{"formula": "rock-salt MgSe", "observed": "density = 4.21 g/cm³ (rock salt); MgSe (phase not stated): cohesive energy = 662 kJ/mol (heats of formation)", "xc": "r2SCAN", "density ρ [g/cm3]": 4.18, "decomposition energy (negative if stable) [meV per atom]": 11, "E_coh per atom [eV atom⁻¹]": 3.58}
{"formula": "Ti2Fe3Sb2", "sg": "R3m", "xc": "r2SCAN", "calculated bandgap [eV]": 0.00}
{"formula": "Li2RhAl", "sg": "F-43m", "case": "on the lattice of Li2AgAl", "xc": "LDA", "D(E) averaged from about 0.2 eV below to about 0.2 eV above E_F [states/eV per atom]": 0.360, "mean Fermi speed [10⁵ m/s]": 7.267}
{"formula": "Cd2SeBr2", "sg": "P-3m1", "xc": "HSE06+D3", "total magnetic moment per atom [μ_B/atom]": 0.00}
{"formula": "K2PdI2Br4", "sg": "C2/m", "xc": "r²SCAN+rVV10", "ΔH_f [eV atom⁻¹]": -1.01}
{"formula": "Zn3STe2", "sg": "I-4m2", "xc": "Stillinger-Weber (force field)", "frequency of the lowest Γ-point optical mode (negative values denote imaginary frequencies) [1/cm]": 74.90}
{"formula": "SiO2", "sg": "F-43m", "observed": "SiO2 (quartz, P3121): cohesive energy = 1851 kJ/mol, or 6.395 eV per atom (0 K); SiO2 (α-tridymite): density = 2.27 g/cm³ (298 K)", "xc": "r2SCAN", "density ρ [g/cm3]": 1.39, "E_coh per atom [eV atom⁻¹]": 6.34}
{"formula": "RbKTe", "sg": "P4/nmm", "xc": "r²SCAN+rVV10", "density ρ [g/cm3]": 3.23, "decomposition energy (negative if stable) [meV per atom]": 33, "E_coh per atom [eV atom⁻¹]": 2.61}
{"formula": "SnPbO2", "sg": "Cmc2_1", "case": "+4.5% biaxial strain in the (001) plane, other dimensions held", "xc": "rev-vdW-DF2", "m_h* (harmonic average over directions) [mₑ]": 1.679, "energy difference ΔE with respect to the unstrained lattice [meV per atom]": 20.86, "average in-plane stress (σ_xx + σ_yy)/2 (tensile > 0) [GPa]": 3.915}
{"formula": "AgAuCl2", "sg": "C2/m", "xc": "HSE06", "calculated smallest valence-to-conduction band separation at the same k-point [eV]": 3.69}
{"formula": "purple plague (AuAl2)", "sg": "Fm-3m", "case": "-0.8% biaxial strain in the (110) plane", "xc": "EAM (force field)", "frequency of the lowest Γ-point optical mode (negative values denote imaginary frequencies) [1/cm]": 158.4}
{"formula": "Sr2CoH6", "sg": "Fm-3m", "xc": "r2SCAN", "calculated bandgap [eV]": 0.00}
{"formula": "Na2Fe2MoO5", "sg": "P2_1", "xc": "r²SCAN+U", "density ρ [g/cm3]": 5.02, "decomposition energy (negative if stable) [meV per atom]": 18}
{"formula": "Co(OH)3·H2O", "sg": "P2_1", "xc": "r²SCAN+U+rVV10", "density ρ [g/cm3]": 3.06, "decomposition energy (negative if stable) [meV per atom]": 35}
{"formula": "GaSiTe", "sg": "R-3m", "xc": "r²SCAN+D4", "mean atomic volume [Å³ per atom]": 26.7}
{"formula": "AlBN2", "sg": "P-4m2", "xc": "PET-OMAD-S (machine-learned potential)", "C44 [GPa]": 189.8, "Poisson's ratio from the Hill-averaged bulk and shear moduli": 0.238, "empirical-model Hv [GPa]": 25.01, "polycrystalline longitudinal sound velocity [km/s]": 11.93, "polycrystalline transverse sound velocity [km/s]": 6.992, "Debye temperature (elastic) [K]": 1151}